Simulation summary

[r2SCAN+rVV10] P-aurous bromide: F_vib including zero-point energy at 50 K = 16 meV per atom, F_vib including zero-point energy at 100 K = 6 meV per atom, F_vib including zero-point energy at 200 K = -29 meV per atom, F_vib including zero-point energy at 298 K = -75 meV per atom, F_vib including zero-point energy at 600 K = -261 meV per atom, F_vib including zero-point energy at 1000 K = -567 meV per atom
[r2SCAN] ReWScRa4O12 (R3m): zz component of the Re electric-field-gradient tensor in its principal axis system = 5.72 ×10²¹ V/m², quadrupole asymmetry parameter for rhenium = 0.00, size of the Re NMR quadrupolar coupling C_Q = 268 MHz, max. NQR freq. (Re) = 80.4 MHz
[PBE] Ba3Ta2Se9 (P21/c): ΔE_f = -1.29 eV atom⁻¹
[revTPSS] B2 NiAl (Pm-3m): elastic stiffness coefficient c33 = 229 GPa, elastic stiffness coefficient c44 = 133 GPa, elastic stiffness coefficient c66 = 133 GPa; vs measured: C44 116.8 GPa (single crystal)
[r2SCAN+rVV10] C6H12N4O6 (P2_1/c): a-axis electron effective mass = 0.91 m₀, electron effective mass along b = 26 m₀
[r2SCAN+rVV10] C3H4LiN7O (P-1): distance to the convex hull = 234 meV per atom, cohesive energy = 4.62 eV atom⁻¹, ρ_calc = 1.74 g cm⁻³
[r2SCAN] Hf4N3 (I4/mmm): C11 = 341 GPa, C12 = 240 GPa, C13 = 142 GPa, C33 = 408 GPa, C44 = 140 GPa, C66 = 84.4 GPa
[r2SCAN] Ru2NbY (P4/mmm): Y 4d PDOS at E_F (states/eV/Y atom) = 0.24, Nb 4d PDOS at E_F (states/eV/Nb atom) = 0.39, Ru 4d PDOS at E_F (states/eV/Ru atom) = 0.42
[PBEsol] Ag2BaGeS4(001) surface (I222), t_film = 15.9 Å: surface formation energy = 0.33 J/m^2
[r2SCAN] ordered Cd0.5Hg0.25Zn0.25S (P3m1): average electron effective mass = 0.13 m₀
[r2SCAN+rVV10 with HSE06 band edges] P21/c As2Se3(010) on F-43m NdPdBi(110) (remark: 4f levels left out): valence band offset of As2Se3 with respect to NdPdBi = -1.14 eV, conduction band offset of As2Se3 with respect to NdPdBi = 0.61 eV
[r2SCAN] PdNbTi2(331) surface (Fm-3m): vacuum work function = 4.08 eV
[r2SCAN] LiLaSrSTe2 (Cmcm): V/N = 29.6 A^3/atom
[r2SCAN+SOC] triiron aluminide (Fm-3m): D(E) averaged from about 0.2 eV below to about 0.2 eV above E_F = 0.931 states/eV per atom, largest single-site spin moment (m_max) = 2.627 μB, magnitude of the largest atomic orbital magnetic moment = 0.075 μB; vs measured: ordered moment 2.14 μB (D03, for Fe, the other Fe site, not Fe1)
[HSE06] Ag2SrSi2 (I4/mmm): D(E) averaged from about 0.2 eV below to about 0.2 eV above E_F = 0.259 states/eV per atom
[r2SCAN+U+rVV10] Fe2NbBr8 (C2/m): electron effective mass along c = 1.9 m₀, electron effective mass along b = 5.0 m₀